Simulation summary

Formula & Symmetry & System & experimental value & Functional & Remark & Result \\
\hline
cadmium telluride & - & - & band gap 1.4 eV (zincblende), band gap 1.45 eV (cubic), density 5.86 g/cm³ (300 K) & HSE06+D3 & - & calculated minimum direct band gap 1.69 eV; calculated SOC-corrected band gap 1.39 eV; ρ$_{calc}$ 5.96 g/cc; energy relative to the most stable decomposition products -250 meV per atom \\
Zr$_{5}$P$_{2}$Se$_{4}$ & R-3m, No. 166 & - & - & r2SCAN+rVV10 & - & bulk resistivity times mean free path along the axis where the product is largest 189 ×10⁻¹⁶ Ω m² \\
KNa$_{2}$GaO$_{3}$ (potassium sodium gallium oxide) & Pnma, No. 62 & at a temperature of 300 K & - & r2SCAN meta-GGA & - & percentage ratio of third-order to harmonic forces under classical thermal sampling 21; four-phonon percentage of the total scattering rate of heat-carrying phonons 20; percentage of lattice thermal conductivity from wave-like tunnelling 36 \\
Ni3Sb4O6F6 & I-43m & - & - & r2SCAN+U and HSE06 & has imaginary modes & static relative permittivity 10.5 \\